crystal; symmetry; theory; Al 3p orbital occupancy per atom; band center ε_3p − E_F of occupied Al states [eV]
ZnGa₄Al₂; No. 11; DFT (r2SCAN); 2.0; -4.29